Computed values

When RbAg2AuS2 in C2/m (-1.6% biaxial strain in the (010) plane) is calculated with r²SCAN, the frequency of the lowest Γ-point optical mode (negative values denote imaginary frequencies) is 49.02 cm-1, the orientationally averaged electronic relative permittivity εr,∞ is 5.040 and the direction-averaged n(0) is 2.245.